Q: What does DFT (r2SCAN) give for YMoN3 (P2_1/m, No. 11) (at 300 K)?
A: The median speed (heat carriers along the worst direction) is 2.4 km/s and the median lifetime (heat carriers along the worst direction) is 26 ps.

Q: What does r²SCAN+rVV10 give for InGeS3 (P-31m, No. 162) (at 300 K)?
A: The median speed (heat carriers along the worst direction) is 1.7 km/s and the median lifetime (heat carriers along the worst direction) is 44 ps.

Q: What does r²SCAN+rVV10 give for MnGeSe3 (R-3) (at 600 K)?
A: The median speed (heat carriers along the best direction) is 1.8 km/s and the median lifetime (heat carriers along the best direction) is 6.9 ps.

Q: What does DFT (r2SCAN) give for HgP2 (Pna2_1, No. 33) (at 600 K)?
A: The median speed (heat carriers) is 1.8 km/s.

Q: What does DFT (r2SCAN) give for EuTiO3Cl (C2/m) (at 600 K)?
A: The median speed (heat carriers along the best direction) is 2.1 km/s and the median lifetime (heat carriers along the best direction) is 2.3 ps.

Task: estimate the r²SCAN+rVV10 result for PtSnF6 (C2/m) (at 300 K).
Answer: median speed (heat carriers along the best direction) 1.9 km/s and median lifetime (heat carriers along the best direction) 4.2 ps

Q: What does DFT (r2SCAN) give for barium cuprate (Cmcm, No. 63) (at 600 K)?
A: The median speed (heat carriers along the worst direction) is 2.0 km/s and the median lifetime (heat carriers along the worst direction) is 2.5 ps.

Task: estimate the DFT (r2SCAN) result for Y2Ti2O5Se2 (I4/mmm, No. 139) (at 300 K).
Answer: median speed (heat carriers along the worst direction) 2.6 km/s and median lifetime (heat carriers along the worst direction) 26 ps

Q: What does r²SCAN+rVV10 give for Nb2NiSe2S4 (C2/m, No. 12) (at 600 K)?
A: The median speed (heat carriers along the worst direction) is 1.2 km/s and the median lifetime (heat carriers along the worst direction) is 28 ps.

Q: What does r²SCAN+rVV10 give for Bi3ScS6 (P2_1/m, No. 11) (at 300 K)?
A: The median speed (heat carriers along the worst direction) is 1.2 km/s and the median lifetime (heat carriers along the worst direction) is 6.6 ps.

Task: estimate the DFT (r2SCAN) result for BaSiN2 (Cmce, No. 64) (at 300 K).
Answer: median speed (heat carriers along the best direction) 2.5 km/s and median lifetime (heat carriers along the best direction) 8.8 ps

Q: What does DFT (r2SCAN) give for barium metatantalate (Pbam, No. 55) (at 300 K)?
A: The median speed (heat carriers along the worst direction) is 1.7 km/s and the median lifetime (heat carriers along the worst direction) is 8.7 ps.

Task: estimate the r²SCAN+rVV10 result for HgGa4Sb4Te (R3m, No. 160) (at 300 K).
Answer: median speed (heat carriers along the best direction) 1.3 km/s and median lifetime (heat carriers along the best direction) 14 ps

Q: What does DFT (r2SCAN) give for BaAgB9O15 (R3c, No. 161) (at 300 K)?
A: The median speed (heat carriers along the best direction) is 2.6 km/s.

Task: estimate the r²SCAN+rVV10 result for Sr2BiGaS5 (Cmc21) (at 600 K).
Answer: median speed (heat carriers along the best direction) 1.5 km/s and median lifetime (heat carriers along the best direction) 3.1 ps

Task: estimate the DFT (r2SCAN) result for caesium aluminate (Fd-3m, No. 227) (at 300 K).
Answer: median speed (heat carriers) 4.5 km/s and median lifetime (heat carriers) 0.69 ps